First-principles data

γ-Ta2Ba4O9 (space group #176) by SCAN => unit cell volume 528.3 Å³, number of formula units Z 2, volume per atom 17.61 Å³
PtCs2F4Cl2 (space group #139) by PET-MAD-S 1.6+D3(BJ) (machine-learned potential) => unit cell volume 398.6 Å³, number of formula units Z 2
Al6RhRu5 (space group #123) by PBEsol => unit cell volume 158.0 Å³, number of formula units Z 1
V4TaN5 (space group #5) by r2SCAN => cell volume (Z = 2) 180.0 Å³, volume per atom 9.000 Å³